Computed values

VPN3 (Amm2, orthorhombic) by r²SCAN → solar energy absorption of an opaque layer 73 %, T_lum (film thickness 10 nm) 57 %, width of the energy range where the principal components of Re ε differ in sign 0.05 eV, average imaginary part of the interband relative permittivity (800–2500 nm) 2.8
trisodium nitride (Pnma, orthorhombic) by r²SCAN → solar energy absorption of an opaque layer 72 %, T_lum (film thickness 10 nm) 52 %, width of the energy range where the principal components of Re ε differ in sign 0.00 eV, average imaginary part of the interband relative permittivity (800–2500 nm) 5.7